GaSbO4 (space group P2/c) by SCAN+rVV10 -> cell volume (12 atoms) 126.0 Å³
CaZrN2 (space group I4_1/amd, No. 141) by r²SCAN -> unit cell volume 210.6 Å³, number of formula units Z 4
defect chalcopyrite HgGa2Se4 (space group I-4) by vdW-DF3-opt2 -> unit-cell volume 361.6 Å³, number of formula units Z 2, volume per atom 25.83 Å³
MgBi2O6 (space group C2/m, No. 12) by AM05 -> cell volume V (18 atoms) 252.1 Å³
WOI2 (space group R-3, No. 148) by r²SCAN+rVV10 -> volume of the unit cell (hexagonal axes, Z = 18) 2069 Å³, volume per atom 28.73 Å³
LaScNi2Sn2 (space group P-3m1, No. 164) by OFR2 -> volume of the conventional unit cell (6 atoms) 122.8 Å³
Li2HgSiTe4 (space group I-4) by r²SCAN -> cell volume 497.8 Å³, number of formula units Z 2
Ti4FeRh (space group P4/mmm) by SevenNet-0 (machine-learned potential) -> cell volume 89.82 Å³, number of atoms in the cell 6